Simulation summary

C2K2Pt in P-3m1, No. 164 by PET-OMAD-S (machine-learned potential) -> unit cell volume (Z = 1) 116.5 Å³
Y3Zn11 in Immm, No. 71 by r²SCAN -> cell volume (28 atoms) 488.6 Å³
AsO4Sb in I41md, No. 109 by HSE06 -> unit-cell volume (Z = 4) 298.3 Å³
As2BaNiPd in I-4m2, No. 119 by vdW-DF -> conventional cell volume 230.1 Å³, number of formula units Z 2
AsCuSiTi in P4/nmm, No. 129 by r²SCAN -> volume of the conventional unit cell 116.6 Å³, number of atoms in the cell 8, volume per atom 14.57 Å³
lead oxymolybdate in I4mm, No. 107 by rev-vdW-DF2 -> unit cell volume 294.7 Å³, number of atoms in the cell 16, volume per atom 18.42 Å³
NaTbO2 in I41/amd by GGA-PBEsol -> cell volume (Z = 4) 218.2 Å³
C49 titanium disilicide by GGA-PBEsol -> unit cell volume 167.0 Å³, number of atoms in the cell 12
NbS4Ta in P2/m, No. 10 by rev-vdW-DF2 -> unit cell volume (6 atoms) 117.8 Å³
Ge4Pd3 in R-3m, No. 166 by MACE-MPA-0 (machine-learned potential) -> volume of the conventional unit cell (hexagonal axes, Z = 3) 374.3 Å³
BaCaLa4Mg6 in I4/mmm, No. 139 by WC -> unit cell volume (24 atoms) 752.9 Å³
Ag2AlGaSe6Zn2 in P1, No. 1 by r²SCAN -> conventional cell volume 289.2 Å³, number of formula units Z 1, volume per atom 24.10 Å³